Task: estimate the DFT-r2SCAN result for cubic FeIrRhGe [#216] (remark: another spin order may be lower).
Answer: net moment per formula unit 4.42 μB